Calculated properties

r²SCAN gives a neutral Mn vacancy in ScMnAl (space group Imma) (Mn-rich) a unrelaxed formation energy of 1.88 eV and a change of net moment of 3.2 μB.
r²SCAN gives Ti4Zr3 (space group P6_3/m, #176) an electrons per atom (filled shells, Zr 4d) of 3.2, a band centre from the Fermi level (filled shells, Zr 4d) of -1.52 eV, an electrons per atom (filled shells, Ti 3d) of 2.9 and a band centre from the Fermi level (filled shells, Ti 3d) of -1.24 eV.
r²SCAN gives Ba2YRhO6 (space group Fm-3m) a volume of 14 Å³/atom.
HSE predicts that ScAuS2 (space group R-3m, #166) has a highest vibration at Γ, without the longitudinal shift, in HSE06 of 414 cm⁻¹, a scattering efficiency of the strongest Raman line above 50 cm⁻¹ in HSE06 of 1096.7 10⁻⁹ per cm and steradian, a scattering efficiency of all the Raman lines above 50 cm⁻¹, longitudinal ones aside, in HSE06 of 1108.5 10⁻⁹ per cm and steradian, a share of the strongest Raman line in the spectrum's area, in HSE06 of 99 % and a frequency of the strongest Raman line in HSE06 of 205 cm⁻¹.
r²SCAN predicts that In4IrRhLa2 (space group Amm2, #38) has a states at the Fermi level of 0.43 per eV per atom.
r²SCAN+rVV10 shifted to the HSE06 gap gives C13H12AlCl3N2 (space group P-1, #2) a refractive index at long wavelengths of 1.76, an electronic permittivity of 3.08, a refractive index at 589 nm of 1.80, a birefringence at long wavelengths of 0.237, a birefringence at 589 nm of 0.279 and a Abbe number of 21.
r²SCAN gives Zr3NiGe3 (space group C2/m) a states at the Fermi level of 0.46 per eV per atom.
HSE predicts that YP3O9 (space group C2221) has a computed band gap of 7.6 eV.
r²SCAN gives CrYTeO6 (space group P-31c, #163) a volume of 12 Å³/atom.
TASK gives Al2SiS (space group I-42d, #122) a hole mass (harmonic mean over directions) of 0.597 m_e.
r²SCAN predicts that the Hf_Y–O_i center in C-type yttria has a transition level above valence band (+2/+1) of -0.23 eV, a transition level above valence band (+1/-1) of 1.01 eV and a transition level above valence band (-1/-2) of 4.79 eV.
r²SCAN+rVV10 gives C6H6BrN5 (space group P2_1, #4) a bulk modulus of 17 GPa.